compound, space group, theory, average linear thermal expansion coefficient at room temperature [ppm/°C], average linear CTE (300–1000 K) [ppm/°C], mean linear CTE at room temperature (full QHA) [ppm/°C], Grüneisen parameter γ at room temperature, thermal pressure coefficient at room temperature [MPa/K], zero-point volume expansion [% of volume]
zircon-type NbBO4, -, r²SCAN, 3.4, 4.9, 3.4, 0.97, 2.7, 0.73
orthorhombic Lu2BaO4, Pnma, r²SCAN, 9.1, 10.1, 9.5, 1.53, 3.6, 0.57